{"compound": "ilmenite-type MgGeO3", "space_group": "R-3", "system": "magnesium-site zirconium, substituted fraction x = 1/8", "method": "r²SCANh", "computed HOMO-LUMO energy gap ΔEHL [eV]": 2.637}
{"compound": "In5AlP4Sb2", "space_group": "Pmm2", "system": "neutral antimony on the indium site (next to 2 P and 2 Sb), periodic cell with 24 atoms", "method": "r²SCAN+D3(BJ)", "computed HOMO-LUMO energy gap ΔEHL [eV]": 0.000}
{"compound": "FeNiSb6", "space_group": "C2/m", "method": "r2SCAN meta-GGA", "computed HOMO-LUMO energy gap ΔEHL [eV]": 0.054}
{"compound": "Ge2VF8", "space_group": "C2/m", "system": "neutral fluorine vacancy (next to 1 Ge and 1 V), periodic cell with 33 atoms", "method": "HSE06+D3(BJ)", "remark": "doubtful: the k-mesh, or the interpolation on it, may be too coarse", "computed HOMO-LUMO energy gap ΔEHL [eV]": 0.095}
{"compound": "Na2GeSe3", "space_group": "P21/c", "system": "selenium-site arsenic (site 2 of 3), substituted fraction x = 1/24", "method": "DFT (PBEsol)", "computed HOMO-LUMO energy gap ΔEHL [eV]": 0.328}
{"compound": "Bi2Sb2SeTe5", "space_group": "C2/m", "system": "neutral bismuth vacancy, periodic cell with 30 atoms", "method": "optB88-vdW", "computed HOMO-LUMO energy gap ΔEHL [eV]": 0.000}
{"compound": "Bi2Sb2S3Te3", "space_group": "C2/m", "method": "r2SCAN meta-GGA", "computed HOMO-LUMO energy gap ΔEHL [eV]": 0.000}
{"compound": "zincite (ZnO)", "system": "zinc-site zirconium, substituted fraction x = 1/18", "method": "DD-r²SCANH", "computed HOMO-LUMO energy gap ΔEHL [eV]": 0.000}